Computed values

TiNF (space group I4₁md, No. 109) was studied in r²SCAN+rVV10, where its cell volume equals 147.2 Å³ and its number of atoms in the cell equals 12.

Within PET-OMat-S (machine-learned potential), scheelite-type PrAsO₄ is found to have a unit cell volume of 319.8 Å³ and a number of formula units Z of 4.

Within PBEsol, EuAgTeF (space group P4/nmm, No. 129) is found to have a cell volume of 168.9 Å³, a number of formula units Z of 2 and a volume per atom of 21.12 Å³.

TiGe (space group P-3m1, No. 164) was studied in r2SCAN, where its unit cell volume equals 162.9 Å³ and its number of formula units Z equals 4.

Li8TaNb7O24 (space group R3) was studied in r2SCAN, where its conventional cell volume (hexagonal axes) equals 1268 Å³, its number of formula units Z equals 3 and its volume per atom equals 10.57 Å³.

YbBr2 (space group Pbcn) was studied in HSE06, where its volume of the unit cell equals 411.3 Å³ and its number of atoms in the cell equals 12.

Within PBE, TlI (space group Fm-3m) is found to have a volume of the conventional unit cell (8 atoms) of 361.2 Å³.

Within r2SCAN, SnGeTe₂ (space group Imma, No. 74) is found to have a unit cell volume of 944.0 Å³ and a number of formula units Z of 8.

Within r²SCAN+D3, tetragonal BiOCl (space group P4/nmm) is found to have a unit-cell volume (Z = 2) of 111.7 Å³.

Hf₁₄ZrOsO₃₂ (space group P1, No. 1) was studied in r2SCAN, where its conventional cell volume (48 atoms) equals 551.0 Å³ and its volume per atom equals 11.48 Å³.

Within PBEsol, Sr4BaS5 (space group I4/mmm) is found to have a volume of the conventional unit cell (20 atoms) of 556.1 Å³.

InGaPSb (space group P3m1, No. 156) was studied in PBEsol, where its unit-cell volume equals 107.3 Å³ and its number of formula units Z equals 1.

Pd₉CdIn₂ (space group P-3m1, No. 164) was studied in SevenNet-0 (machine-learned potential), where its volume of the conventional unit cell (12 atoms) equals 198.4 Å³ and its volume per atom equals 16.54 Å³.

Within PET-OMat-S (machine-learned potential), PbGe (space group F-43m, No. 216) is found to have a cell volume (Z = 4) of 268.0 Å³.

Within PBEsol, scheelite CaWO₄ is found to have a volume of the unit cell of 307.0 Å³ and a number of formula units Z of 4.

SrLaVO₄ (space group I4mm, No. 107) was studied in PBEsol, where its cell volume V equals 182.4 Å³, its number of atoms in the cell equals 14 and its volume per atom equals 13.03 Å³.